Simulation summary

## BSb (F-43m)
r²SCAN-L results
cell length a: 5.258 angstrom

## Ga3PAs2 (Pm, #6)
r2SCAN meta-GGA results
cell length a: 6.849 angstrom
b lattice parameter: 3.956 angstrom
c: 9.686 angstrom

## cinnabar-type mercury selenide (P3221, #154), platinum substitutional on mercury, site fraction 1/12
r²SCAN+rVV10 results
cell length a: 4.226 angstrom
c: 9.839 angstrom
⟨dNN⟩ (dopant site, 2-fold coordination): 2.468 angstrom
relative change in volume per atom: -3.339 %

## Sn6SiO8 (F-43m, #216)
HSE06 hybrid DFT results
cell length a: 10.37 angstrom
calculated density: 5.165 g/cc
⟨dNN⟩: 1.937 angstrom

## BiInSb2Te6 (C2), Imm2 order with 67% unlike pairs
DFT (PBEsol) results
cell length a: 7.584 angstrom
b lattice parameter: 22.51 angstrom
c: 4.420 angstrom
calculated density: 7.114 g/cc
⟨dNN⟩: 3.088 angstrom

## VNi5P (P4/mmm, #123)
r2SCAN meta-GGA results
cell length a: 3.560 angstrom
c: 6.259 angstrom
calculated density: 7.860 g/cc
⟨dNN⟩: 2.307 angstrom
avg. distance from P to its 8 NNs: 2.222 angstrom

## SnGe5Se5Te (P2/m, #10)
r2SCAN meta-GGA results
cell length a: 7.042 angstrom
b lattice parameter: 4.068 angstrom
c: 9.955 angstrom
calculated density: 5.848 g/cc
⟨dNN⟩: 2.821 angstrom
conventional unit-cell parameter β: 90.09 °

## BaB2SnO6 (R-3)
r2SCAN meta-GGA results
cell length a: 5.040 angstrom
c: 17.62 angstrom
calculated density: 4.803 g/cc
⟨dNN⟩: 1.578 angstrom
avg. distance from B to its 3 NNs: 1.376 angstrom